Simulation summary

Formula & Space group & Method & Result \\
\hline
MgAu$_2$Ga$_3$ & Immm, #71 & r²SCAN & gold 5d occupation number per atom 9.6; occupied Au 5d band centre relative to E$_F$ -5.53 eV; gallium 4s occupation number per atom 1.3; occupied Ga 4s band centre relative to E$_F$ -6.40 eV; gallium 4p occupation number per atom 2.3; occupied Ga 4p band centre relative to E$_F$ -3.89 eV \\
Mg$_3$WO$_6$ & R$\bar{3}$, #148 & r²SCAN & tungsten 5d occupation number per atom 3.0; occupied W 5d band center relative to the valence band maximum -4.34 eV; oxygen 2p occupation number per atom 5.2; occupied O 2p band center relative to the valence band maximum -2.10 eV \\
Y$_3$PdAl$_3$Sn$_2$ & P$\bar{6}$2m, #189 & r²SCAN & yttrium 4d occupation number per atom 2.2; occupied Y 4d band centre relative to E$_F$ -2.46 eV; palladium 4d occupation number per atom 9.2; occupied Pd 4d band centre relative to E$_F$ -4.04 eV; aluminum 3p occupation number per atom 2.2; occupied Al 3p band centre relative to E$_F$ -3.40 eV \\
phenacite-type LiZnAsO$_4$ & - & r²SCAN & zinc 3d occupation number per atom 9.9; occupied Zn 3d band center relative to the valence band maximum -3.72 eV; arsenic 4s occupation number per atom 0.5; occupied As 4s band center relative to the valence band maximum -8.36 eV; arsenic 4p occupation number per atom 1.2; occupied As 4p band center relative to the valence band maximum -4.55 eV \\
Cs$_2$PbZnBr$_6$ & Fm$\bar{3}$m, #225 & r²SCAN+rVV10 & cesium 5p occupation number per atom 6.0; occupied Cs 5p band center relative to the valence band maximum -7.23 eV; lead 6s occupation number per atom 1.9; occupied Pb 6s band center relative to the valence band maximum -6.65 eV; lead 6p occupation number per atom 1.4; zinc 3d occupation number per atom 10 \\
meisserite (Na$_5$UO$_2$(HSO$_4$)(SO$_4$)$_3$·H$_2$O) & - & r²SCAN & uranium 6d occupation number per atom 1.7; occupied U 6d band center relative to the valence band maximum -4.04 eV; uranium 5f occupation number per atom 2.6; occupied U 5f band center relative to the valence band maximum -2.07 eV; hydrogen 1s occupation number per atom 0.4; occupied H 1s band center relative to the valence band maximum -7.50 eV \\
ScZn$_2$In & Ama2, #40 & r²SCAN & scandium 3d occupation number per atom 2.2; occupied Sc 3d band centre relative to E$_F$ -1.75 eV; zinc 3d occupation number per atom 10; occupied Zn 3d band centre relative to E$_F$ -7.62 eV; indium 5s occupation number per atom 1.3; occupied In 5s band centre relative to E$_F$ -6.32 eV \\
C3H20Cl2N2O5Pt & P-1 & r²SCAN+rVV10 & nitrogen 2p occupation number per atom 3.8; occupied N 2p band center relative to the valence band maximum -5.87 eV; hydrogen 1s occupation number per atom 0.5; occupied H 1s band center relative to the valence band maximum -5.84 eV; platinum 5d occupation number per atom 7.9; occupied Pt 5d band center relative to the valence band maximum -3.36 eV \\